DFT results

RbTlBr₃ (space group P4/mmm, tetragonal) was studied in r2SCAN+rVV10, where its ΔH_f equals -1.16 eV/atom.
Ba₂GaNbO₆ (space group Fm3̄m, cubic) was studied in DFT (r2SCAN), where its ΔH_f equals -2.94 eV/atom.
CuBe2AlSe4 (space group I-42m) was studied in DFT (r2SCAN), where its ΔH_f equals -0.82 eV/atom.
LaIr₂B₂C (space group I4/mmm, tetragonal) was studied in DFT (PBE), where its ΔH_f equals -0.56 eV/atom.
Within DFT (r2SCAN), silver bromide (AgBr) (space group P6₃/mmc, hexagonal) is found to have a ΔH_f of -0.40 eV/atom. In experiments on AgBr (Fm-3m), the formation enthalpy is -0.518 eV/atom (298 K).
Within PET-MAD-S 1.6 (machine-learned potential), Hf₂TiC₃ (space group P3̄m1, trigonal) is found to have a ΔH_f of -1.08 eV/atom.
Ba6N2Po3 (space group R-3c) was studied in r2SCAN+rVV10, where its ΔH_f equals -1.39 eV/atom.
Within r2SCAN+rVV10, Cs₂LiLuI₆ (space group Fm3̄m, cubic) is found to have a ΔH_f of -1.64 eV/atom.
Within DFT (PBEsol), Y₃Mg₂Tl (space group P3̄m1, trigonal) is found to have a ΔH_f of -0.25 eV/atom.
Bi₂CdS₄ (space group C2/m, monoclinic) was studied in DFT (r2SCAN), where its ΔH_f equals -0.53 eV/atom.
NbWRhAl (space group P4mm) was studied in r2SCAN+SOC (remark: doubtful: it includes the strain energy of another functional's geometry), where its ΔH_f equals -0.29 eV/atom.
Within DFT (PBE), SrIrP (space group P2₁3, cubic) is found to have a ΔH_f of -0.99 eV/atom.
Within DFT (PBE), Pt₃B₂ (space group R3̄c, rhombohedral) is found to have a ΔH_f of -0.22 eV/atom.
Within PET-MAD-S 1.6 (machine-learned potential), GaAl₂N₂As (space group I4̄m2, tetragonal) is found to have a ΔH_f of -0.68 eV/atom.
Within hybrid DFT (HSE06), BaMgO₂ (space group P3₁21, trigonal) is found to have a ΔH_f of -2.63 eV/atom.
ThPa₃Co₄Sn₄ (space group P6̄2m, hexagonal) was studied in DFT (r2SCAN), where its ΔH_f equals -0.33 eV/atom.
Within DFT (PBEsol), BaNiS₂ (space group P4/nmm, tetragonal) is found to have a ΔH_f of -1.30 eV/atom.
Nb₂FeB₂ (space group P4/mbm, tetragonal) was studied in DFT (r2SCAN), where its ΔH_f equals -0.66 eV/atom.
Ta2WNb2MoC3N3 (space group Cm) was studied in DFT (r2SCAN), where its ΔH_f equals -0.75 eV/atom.
AuSiAs (space group Cc, monoclinic) was studied in optB86b-vdW, where its ΔH_f equals -0.12 eV/atom.
Sr3H2Br4 (space group P21/m) (no spin) was studied in DFT (PBE), where its ΔH_f equals -1.61 eV/atom.
Within r2SCAN+rVV10, CrVAs2O6 (space group P-31c) is found to have a ΔH_f of -1.96 eV/atom.
Within PBEsol+SOC, AlBPSb (space group P3m1, trigonal) is found to have a ΔH_f of -0.05 eV/atom.
LiSi6As3 (space group Cc) was studied in DFT (r2SCAN), where its ΔH_f equals -0.15 eV/atom.
Within DFT (r2SCAN), SrCa4O5 (space group R-3m) is found to have a ΔH_f of -3.15 eV/atom.
Ta₃Co₂Si₃ (space group Cmcm, orthorhombic) was studied in DFT (r2SCAN), where its ΔH_f equals -0.63 eV/atom.
ZrTa₂B₆ (space group R3̄m, rhombohedral) was studied in DFT (PBE), where its ΔH_f equals -0.79 eV/atom.
Within DFT (r2SCAN), HfTa₂CN₂ (space group P3m1, trigonal) is found to have a ΔH_f of -1.15 eV/atom.
LuAlSi (space group Cmcm, orthorhombic) was studied in DFT (r2SCAN), where its ΔH_f equals -0.63 eV/atom.
Li₃Ga₂ (space group R3̄m, rhombohedral) was studied in DFT (PBE), where its ΔH_f equals -0.33 eV/atom.
Within DFT (r2SCAN), Mg₂Ni₃Be (space group P6₃/mmc, hexagonal) is found to have a ΔH_f of -0.22 eV/atom.
strontium metavanadate (SrV₂O₆) (space group C2/m, monoclinic) was studied in DFT (r2SCAN), where its ΔH_f equals -2.79 eV/atom.